| formula | symmetry | experimental value | theory | result |
|---|---|---|---|---|
| GaRhZn2 | #11 | - | DFT (r2SCAN) | shear modulus 51.0 GPa; Young modulus 136 GPa; Poisson's ratio 0.33; ρ 8.99 g/cm³; bulk modulus 136 GPa; universal anisotropy 0.51 |
| LaMn10Si2 | #5 | - | DFT (r2SCAN) | shear modulus 57.6 GPa; Young modulus 134 GPa; Poisson's ratio 0.16; ρ 6.28 g/cm³; bulk modulus 65.6 GPa; universal anisotropy 0.23 |
| Cs3F9Ga2 | #194 | - | DFT (r2SCAN) | shear modulus 12.1 GPa; Young modulus 31.3 GPa; Poisson's ratio 0.29; ρ 4.65 g/cm³; bulk modulus 24.5 GPa; universal anisotropy 0.11 |
| HfYZn2 | #123 | - | DFT (r2SCAN) | shear modulus 45.9 GPa; Young modulus 118 GPa; Poisson's ratio 0.28; ρ 8.31 g/cm³; bulk modulus 90.9 GPa; universal anisotropy 1.5 |
| inverse spinel Ga2MgO4 | #91 | Ga2MgO4 (spinel, Fd-3m): density 5.298 g/cm³ (X-ray density), bulk modulus 192 GPa (single crystal, 298 K, calculated from measured stiffnesses) | DFT (r2SCAN) | shear modulus 101 GPa; Young modulus 259 GPa; Poisson's ratio 0.28; ρ 5.35 g/cm³; bulk modulus 198 GPa; universal anisotropy 0.48 |
| AuCa2Sn | #123 | - | DFT (r2SCAN) | shear modulus 26.2 GPa; Young modulus 66.8 GPa; Poisson's ratio 0.27; ρ 6.39 g/cm³; bulk modulus 49.0 GPa; universal anisotropy 0.17 |
| Al3CuNi | #156 | - | DFT (PBEsol) | shear modulus 89 GPa; Young modulus 217 GPa |
| Hf5AgSn3 | P63/mcm | - | DFT (PBEsol) | shear modulus 61 GPa; Young modulus 157 GPa |
| IrPt3Sn4 | #10 | - | DFT (r2SCAN) | shear modulus 52.4 GPa; Young modulus 141 GPa; Poisson's ratio 0.34; ρ 13 g/cm³; bulk modulus 150 GPa; universal anisotropy 1.5 |
| Ge3S2SeY6 | #12 | - | DFT (r2SCAN) | shear modulus 47.7 GPa; Young modulus 118 GPa; Poisson's ratio 0.23; ρ 5.13 g/cm³; bulk modulus 73.1 GPa; universal anisotropy 0.48 |
| CrCs2H5 | #123 | - | r²SCAN+rVV10 | shear modulus 13 GPa; Young modulus 32 GPa |
| BaGe2O7Ti | #5 | - | DFT (r2SCAN) | shear modulus 54.1 GPa; Young modulus 138 GPa; Poisson's ratio 0.28; ρ 4.99 g/cm³; bulk modulus 98.3 GPa; universal anisotropy 1.3 |
| Ba3Ga2Al3 | P63/mmc | - | DFT (r2SCAN) | shear modulus 23.4 GPa; Young modulus 58.3 GPa; Poisson's ratio 0.25; ρ 4.66 g/cm³; bulk modulus 38.6 GPa; universal anisotropy 0.24 |
| H-BLaO3 | #11 | density 5.06 g/cm³ (high-temperature monoclinic, directly measured density) | DFT (r2SCAN) | shear modulus 44.9 GPa; Young modulus 119 GPa; Poisson's ratio 0.32; ρ 5.11 g/cm³; bulk modulus 98.8 GPa; universal anisotropy 1.6 |
| BaY2Si2S8 | Cc | - | DFT (r2SCAN) | shear modulus 14.6 GPa; Young modulus 39.4 GPa; Poisson's ratio 0.35; ρ 3.36 g/cm³; bulk modulus 43.6 GPa; universal anisotropy 1.1 |
| Al2OTi3 | #213 | - | DFT (r2SCAN) | shear modulus 112 GPa; Young modulus 271 GPa |
| BiIrO4 | #15 | - | DFT (r2SCAN) | shear modulus 67.0 GPa; Young modulus 167 GPa; Poisson's ratio 0.24; ρ 10.4 g/cm³; bulk modulus 97.7 GPa; universal anisotropy 1.9 |
| C4H10N4O6 | #14 | - | r²SCAN+rVV10 | shear modulus 9.4 GPa; Young modulus 24.7 GPa; Poisson's ratio 0.31; ρ 1.74 g/cm³; bulk modulus 17.0 GPa; universal anisotropy 4.3 |
| Zn5TeSe4 | I-4 | - | DFT (r2SCAN) | shear modulus 29 GPa; Young modulus 75 GPa |
| Rh5SnZr2 | #55 | - | DFT (r2SCAN) | shear modulus 95.1 GPa; Young modulus 247 GPa; Poisson's ratio 0.30; ρ 10.6 g/cm³; bulk modulus 206 GPa; universal anisotropy 0.25 |
| Au3NbZn2 | #123 | - | DFT (r2SCAN) | shear modulus 37.5 GPa; Young modulus 104 GPa; Poisson's ratio 0.39; ρ 13.9 g/cm³; bulk modulus 152 GPa; universal anisotropy 2.4 |
| InS4Ta2 | #44 | - | DFT (r2SCAN) | shear modulus 29.8 GPa; Young modulus 75.6 GPa; Poisson's ratio 0.27; ρ 6.48 g/cm³; bulk modulus 48.5 GPa; universal anisotropy 4.5 |
| Ag4AuZn5 | #123 | - | DFT (r2SCAN) | shear modulus 22.8 GPa; Young modulus 64.1 GPa; Poisson's ratio 0.41; ρ 10.2 g/cm³; bulk modulus 113 GPa; universal anisotropy 24 |
| La2MoO10Se2 | #2 | - | DFT (r2SCAN) | shear modulus 32.4 GPa; Young modulus 83.1 GPa; Poisson's ratio 0.28; ρ 5.01 g/cm³; bulk modulus 62.2 GPa; universal anisotropy 0.55 |
| AuBaSe3Y | #63 | - | r²SCAN+rVV10 | shear modulus 26.1 GPa; Young modulus 67.4 GPa; Poisson's ratio 0.29; ρ 6.92 g/cm³; bulk modulus 53.3 GPa; universal anisotropy 0.70 |
| Cr3MgO24S6 | #146 | - | r²SCAN+U | shear modulus 40.6 GPa; Young modulus 98.9 GPa; Poisson's ratio 0.22; ρ 2.95 g/cm³; bulk modulus 58.6 GPa; universal anisotropy 0.45 |
| P2Ru2Sm | #139 | - | DFT (r2SCAN) | shear modulus 101 GPa; Young modulus 249 GPa; Poisson's ratio 0.23; ρ 8.61 g/cm³; bulk modulus 142 GPa; universal anisotropy 0.62 |
| Hf2PdTi | #123 | - | DFT (r2SCAN) | shear modulus 46.4 GPa; Young modulus 124 GPa; Poisson's ratio 0.34; ρ 11.3 g/cm³; bulk modulus 127 GPa; universal anisotropy 0.35 |
| Mn4SiP3 | Pm | - | DFT (r2SCAN) | shear modulus 108 GPa; Young modulus 245 GPa |
| LaZrNi4Ga2 | P-6m2 | - | DFT (r2SCAN) | shear modulus 34.8 GPa; Young modulus 94.9 GPa; Poisson's ratio 0.36; ρ 7.78 g/cm³; bulk modulus 114 GPa; universal anisotropy 0.37 |
| vacancy-ordered double perovskite Br6PdRb2 | #225 | - | r²SCAN+rVV10 | shear modulus 9.6 GPa; Young modulus 24.6 GPa; Poisson's ratio 0.28; ρ 4.59 g/cm³; bulk modulus 18.8 GPa; universal anisotropy 0.53 |
| Cu2InS2Te | #9 | - | DFT (r2SCAN) | shear modulus 20.9 GPa; Young modulus 56.9 GPa; Poisson's ratio 0.36; ρ 5.36 g/cm³; bulk modulus 68.0 GPa; universal anisotropy 1.2 |